Calculated properties

1. S80Si20 glass: r²SCAN with HSE06's shift (remark: a learned potential made the glass) refractive index at 1550 nm 1.900
2. Mg4ScSr in F-43m: r²SCAN intensity reflection coefficient at 450 nm 59 %, intensity reflection coefficient at 550 nm 47 %, intensity reflection coefficient at 633 nm 36 %, intensity reflection coefficient at 650 nm 38 %
3. Nb2Ta2BaO6 in P4/mmm: r²SCAN C11 490 GPa, C12 106 GPa, C13 115 GPa, C33 331 GPa, C44 109 GPa, C66 128 GPa
4. GaZr6Ge in P-6m2: r²SCAN mean atomic volume 21 A^3/atom
5. Nb3TiS4Se4 in P3m1, pressurized to 6 GPa: PBEsol+DMFT long-time d-shell moment in the paramagnet (maximum over sites) 0.248 Bohr magnetons, highest instantaneous on-site magnetic moment of the d electrons 1.699 Bohr magnetons, mass enhancement m*/m 1.151
6. ZnAuTa in P4/nmm: r²SCAN calculated electronic band gap 0.0 eV
7. ZrLa2CaO6 in P21, (11-2) slab: r²SCAN surface formation energy 1.1 J m-2
8. TlKSiSe3 in C2/m: r²SCAN+rVV10 electron effective mass m_n* (density of states) 1.6 m_0, effective density of states in the conduction band at 300 K 5e+19 cm⁻³, spacing of the two lowest CBs 0.92 eV, hole effective mass m_p* 1.1 m_0, hole density-of-states effective mass 2.9 m_0, valence-band effective DOS at 300 K 1.2e+20 cm⁻³
9. vanadium antimonate in I41md, (101) slab, terminated by half a plane of O, with SbO2 beneath, from the bulk band edges: r²SCAN CBM depth below vacuum 4.7 eV
10. perovskite YGaO3 in Pnma, O migration by the vacancy mechanism, charge: -2, path: the easiest: HSE06 on a learned potential's paths E_mig 0.57 eV
11. Nb3PrO9 in P21/c: HSE (remark: 4f levels left out) calculated lowest direct bandgap 4.52 eV
12. arsenic oxychloride in P21/c: r²SCAN+rVV10 mean atomic volume 22 A^3/atom